First-principles data

Crystal	Symmetry	Functional	Result
Gd2Co7-type Th<sub>2</sub>Fe<sub>7</sub>	-	DFT-r2SCAN	average Bader charge of Th 1.26 e; average Bader charge of Fe -0.36 e
BaCr<sub>2</sub>S<sub>4</sub>	Pmmn	DFT-r2SCAN	average Bader charge of Ba 1.51 e; average Bader charge of Cr 1.42 e; average Bader charge of S -1.09 e
BaRhN	P4<sub>2</sub>/mmc	DFT-r2SCAN	average Bader charge of Ba 1.34 e; average Bader charge of Rh -0.10 e; average Bader charge of N -1.24 e
Pd<sub>3</sub>Cu<sub>12</sub>Au	P4/mmm	DFT-r2SCAN	average Bader charge of Pd -0.40 e; average Bader charge of Cu 0.15 e; average Bader charge of Au -0.57 e
Te2O3F2	P-1	r²SCAN+rVV10	average Bader charge of Te 2.56 e; average Bader charge of O -1.21 e; average Bader charge of F -0.74 e
Y3Ga	Immm	DFT-r2SCAN	average Bader charge of Ga -2.17 e
Hf2BN	Cmcm	DFT-r2SCAN	average Bader charge of Hf 1.67 e; average Bader charge of B -1.33 e; average Bader charge of N -2.02 e
Sc3Mg2Cu2	Cmmm	DFT-r2SCAN	average Bader charge of Sc 1.11 e; average Bader charge of Mg -0.12 e; average Bader charge of Cu -1.55 e
LaSc<sub>2</sub>Al	P4/mmm	DFT-r2SCAN	average Bader charge of La -0.18 e; average Bader charge of Sc 0.98 e; average Bader charge of Al -1.78 e
Co<sub>4</sub>PdGa<sub>5</sub>	P4/mmm	DFT-r2SCAN	average Bader charge of Co -0.31 e; average Bader charge of Pd -0.55 e; average Bader charge of Ga 0.36 e
NaBiCu<sub>2</sub>O<sub>4</sub>	P4/nmm	r²SCAN+U	average Bader charge of Na 0.87 e; average Bader charge of Bi 1.74 e; average Bader charge of Cu 1.10 e; average Bader charge of O -1.20 e
ordered Ba<sub>0.5</sub>Ca<sub>0.5</sub>Al	Cmcm	DFT-r2SCAN	average Bader charge of Ba 1.06 e; average Bader charge of Ca 0.74 e; average Bader charge of Al -0.90 e
La<sub>3</sub>Y<sub>2</sub>Mg<sub>3</sub>	Immm	DFT-r2SCAN	average Bader charge of La 0.58 e; average Bader charge of Mg -0.72 e
Bi<sub>6</sub>AuO<sub>12</sub>	R-3	DFT-r2SCAN	average Bader charge of Bi 2.00 e; average Bader charge of Au 1.70 e; average Bader charge of O -1.14 e
Mn<sub>2</sub>Pd<sub>4</sub>GaSb	R-3m	DFT-r2SCAN	average Bader charge of Mn 0.91 e; average Bader charge of Pd -0.62 e; average Bader charge of Ga 0.49 e; average Bader charge of Sb 0.16 e
Mn<sub>2</sub>Pd<sub>8</sub>Al	C2/m	DFT-r2SCAN	average Bader charge of Mn 0.90 e; average Bader charge of Pd -0.44 e; average Bader charge of Al 1.75 e
Ti3Rh4Cu	P4/mmm	DFT-r2SCAN	average Bader charge of Ti 1.51 e; average Bader charge of Rh -1.13 e; average Bader charge of Cu 0.00 e
TbRuGa<sub>3</sub>	Pm-3m	DFT-r2SCAN	average Bader charge of Tb 1.48 e; average Bader charge of Ru -0.97 e; average Bader charge of Ga -0.17 e
Mg<sub>4</sub>Zn<sub>3</sub>	R-3	DFT-r2SCAN	average Bader charge of Mg 1.47 e; average Bader charge of Zn -1.96 e
Sc<sub>2</sub>InSn<sub>3</sub>	I4<sub>1</sub>/amd	DFT-r2SCAN	average Bader charge of Sc 1.42 e; average Bader charge of In -0.18 e; average Bader charge of Sn -0.88 e
CaUPd<sub>6</sub>	P4/mmm	DFT-r2SCAN	average Bader charge of Ca 1.33 e; average Bader charge of U 1.59 e; average Bader charge of Pd -0.49 e
Mg<sub>2</sub>Au<sub>2</sub>Sn	P4/mbm	DFT-r2SCAN	average Bader charge of Mg 1.62 e; average Bader charge of Au -1.58 e; average Bader charge of Sn -0.08 e
ScPt2Al	Pmmm	DFT-r2SCAN	average Bader charge of Sc 1.62 e; average Bader charge of Pt -1.89 e; average Bader charge of Al 2.15 e
ThGa<sub>2</sub>	P6/mmm	DFT-r2SCAN	average Bader charge of Th 1.57 e; average Bader charge of Ga -0.79 e
MgTaCo<sub>2</sub>	P4/mmm	DFT-r2SCAN	average Bader charge of Mg 1.56 e; average Bader charge of Ta 0.96 e; average Bader charge of Co -1.26 e
Hf<sub>2</sub>CuAs<sub>3</sub>	P-4m2	DFT-r2SCAN	average Bader charge of Hf 1.74 e; average Bader charge of Cu -0.11 e; average Bader charge of As -1.12 e
Ti<sub>11</sub>Rh<sub>9</sub>Pt<sub>4</sub>	Cmmm	DFT-r2SCAN	average Bader charge of Ti 1.44 e; average Bader charge of Rh -1.26 e; average Bader charge of Pt -1.13 e
FePd<sub>14</sub>Al	P4/mmm	DFT-r2SCAN	average Bader charge of Fe 0.88 e; average Bader charge of Pd -0.20 e; average Bader charge of Al 1.86 e
Cu<sub>3</sub>Ag<sub>17</sub>	P1	DFT-r2SCAN	average Bader charge of Cu 0.10 e; average Bader charge of Ag -0.02 e
ScTi<sub>2</sub>Ir<sub>9</sub>	P4/mmm	DFT-r2SCAN	average Bader charge of Sc 1.64 e; average Bader charge of Ti 1.64 e; average Bader charge of Ir -0.55 e
Ti<sub>2</sub>Pd<sub>5</sub>	C2/c	DFT-r2SCAN	average Bader charge of Ti 1.53 e; average Bader charge of Pd -0.61 e
Gd<sub>2</sub>Co<sub>3</sub>Ga<sub>9</sub>	Cmcm	DFT-r2SCAN	average Bader charge of Gd 1.42 e; average Bader charge of Co -0.54 e; average Bader charge of Ga -0.14 e